Simulation summary

DFT (LDA) gives V4CuGe3 (space group I4/mcm) a calculated band gap of 0.00 eV.
DFT-PBE predicts that Ca3LuGeSi5 (space group Amm2) has a calculated band gap of 0.00 eV.